Computed values

interface between amorphous Ga$_{0.6}$Ta$_{0.4}$O$_{1.9}$ and 4H-SiC
functional: r²SCAN with hybrid band edges
remark: a learned potential made the glass; this method failed a lab check: barrier for electrons
CBO (Ga$_{0.6}$Ta$_{0.4}$O$_{1.9}$ − 4H-SiC): 0.299 eV

amorphous Hf0.9Sc0.1O1.95 on Si
functional: r²SCAN with hybrid band edges, after melting in r²SCAN
remark: this method failed its lab check
CBO (Hf$_{0.9}$Sc$_{0.1}$O$_{1.95}$ − Si): 1.603 eV
VBO (Si − Hf$_{0.9}$Sc$_{0.1}$O$_{1.95}$): 3.341 eV

interface between TiAl (101) and Si$_3$N$_4$ (0001) (α-silicon nitride structure)
functional: r²SCAN+rVV10 with HSE06 band edges
n-type Schottky barrier: 3.42 eV

1L-MoSi$_2$N$_4$ contacted by CuZn (110)
functional: r²SCAN+rVV10 with HSE06 band edges
remark: this method failed a lab check: a barrier's change between two contacts, against spectra
n-type Schottky barrier: 0.864 eV
p-type Schottky barrier: 1.513 eV

Pd/CdTe (001) interface
functional: r²SCAN with HSE06 band edges
remark: this method failed a lab check: a barrier's change between two contacts on one III–V crystal; this method failed a lab check: a barrier's change between two nitrides or other such compounds on Si or Ge
n-type Schottky barrier: 0.43 eV
p-type Schottky barrier: 0.82 eV
measured: Pd on CdTe: Schottky barrier for electrons = 0.86 eV (300 K, n-type)

interface between Au (111) and MgCO$_3$ (10$\bar{1}$4) (calcite structure)
functional: r²SCAN+rVV10 with HSE06 band edges
n-type Schottky barrier: 3.49 eV

MoSi$_2$/Si (110) interface, with In segregation
functional: r²SCAN with HSE06 band edges
remark: this method failed its lab check
n-type Schottky barrier: 0.51 eV
p-type Schottky barrier: 0.60 eV

interface between Rh (001) and LiYF$_4$ (101) (scheelite structure)
functional: r²SCAN+rVV10 with HSE06 band edges
n-type Schottky barrier: 4.65 eV